Calculated properties

AM05+SOC predicts that ZrAuCu (space group P-6m2) has a cell volume V (Z = 1) of 49.10 Å³ and a volume per atom of 16.37 Å³.
r²SCAN+rVV10 predicts that Hf2PS2 (space group P63/mmc, hexagonal) has a unit cell volume (Z = 2) of 206.9 Å³.